DFT results

We ran DFT-r2SCAN on VWC2 in R3m and found that its unit cell volume (hexagonal axes) is 144.7 Å³ and its number of formula units Z is 3.